Simulation summary

Within r2SCAN+rVV10 shifted to the HSE06 gap, Cu2CdGeTe2Se2 [C2] is found to have a theoretical onset above band gap of 0.07 eV, an onset of direct absorption at 10 per μm of 1.66 eV, a direct absorption at 589 nm of 32 per μm and an efficiency of an ideal solar cell 0.5 μm thick by direct absorption of 24.5 %.
Bi2GeS4 [Pnma, orthorhombic] was studied in r2SCAN+rVV10 shifted to the HSE06 gap, where its theoretical onset above band gap equals 0.21 eV, its onset of direct absorption at 10 per μm equals 2.20 eV, its direct absorption at 589 nm equals 6.0 per μm and its efficiency of an ideal solar cell 0.5 μm thick by direct absorption equals 25.4 %.
PbCe2Cl2 (lead cerium chloride) [P-3m1, trigonal] was studied in r2SCAN+rVV10 shifted to the HSE06 gap, where its theoretical onset above band gap equals 0.19 eV, its onset of direct absorption at 10 per μm equals 1.04 eV, its direct absorption at 589 nm equals 38 per μm and its efficiency of an ideal solar cell 0.5 μm thick by direct absorption equals 20.6 %.
NiRhF6 [P312] was studied in r2SCAN+U shifted to the HSE06 gap, where its theoretical onset above band gap equals 0.10 eV, its onset of direct absorption at 10 per μm equals 3.37 eV, its direct absorption at 589 nm equals 2.2 per μm and its efficiency of an ideal solar cell 0.5 μm thick by direct absorption equals 13.7 %.